Calculated properties

Q: What does PBE give for Mn2SmBSi (No. 63)?
A: The volume of the unit cell is 293.0 Å³ and the number of atoms in the cell is 20.

Q: What does HSE06 give for SnZn2Se4 (No. 121)?
A: The volume of the unit cell is 367.5 Å³, the number of atoms in the cell is 14 and the volume per atom is 26.25 Å³.

Q: What does r2SCAN give for KSr2Be2BC6O18 (No. 5)?
A: The volume of the unit cell (60 atoms) is 691.2 Å³ and the volume per atom is 11.52 Å³.

Task: estimate the PBEsol result for cubic HfO2 (No. 225).
Answer: volume of the unit cell (Z = 4) 128.6 Å³

Q: What does r2SCAN give for Rh4Sc3 (No. 148)?
A: The volume of the unit cell (hexagonal axes) is 672.8 Å³ and the number of formula units Z is 6.

Task: estimate the r2SCAN result for Cs2H(SH) (Amm2).
Answer: volume of the unit cell 287.7 Å³ and number of formula units Z 2

Q: What does r2SCAN give for Y2RuPdZn (Imm2)?
A: The volume of the unit cell is 201.8 Å³ and the number of atoms in the cell is 10.

Task: estimate the SG4 result for MgZrO3 (R3c).
Answer: volume of the unit cell (hexagonal axes) 342.0 Å³ and number of formula units Z 6

Q: What does r2SCAN give for Zn4MgSeTe4 (No. 8)?
A: The volume of the unit cell is 566.4 Å³ and the number of atoms in the cell is 20.

Task: estimate the PET-OMat-S (machine-learned potential) result for V3Mo2 (R-3m).
Answer: volume of the unit cell (hexagonal axes) 214.9 Å³ and number of atoms in the cell 15

Task: estimate the rMS-RPBEl result for Sn3S (No. 25).
Answer: volume of the unit cell (4 atoms) 109.3 Å³

Q: What does HISS give for HgCd3Sb4As4 (No. 160)?
A: The volume of the unit cell (hexagonal axes) is 914.4 Å³ and the number of formula units Z is 3.

Task: estimate the r2SCAN result for Zn4Li13N7 (No. 160).
Answer: volume of the unit cell (hexagonal axes, Z = 6) 1450 Å³

Q: What does r2SCAN+rVV10 give for BaI2O6 (No. 4)?
A: The volume of the unit cell is 325.3 Å³, the number of formula units Z is 2 and the volume per atom is 18.07 Å³.

Task: estimate the r2SCAN result for BaAl2V2O8 (P-3).
Answer: volume of the unit cell 208.8 Å³ and number of atoms in the cell 13

Q: What does PET-MAD-S 1.6 (machine-learned potential) give for Ta4IrZn3 (Pmmm)?
A: The volume of the unit cell (8 atoms) is 126.0 Å³.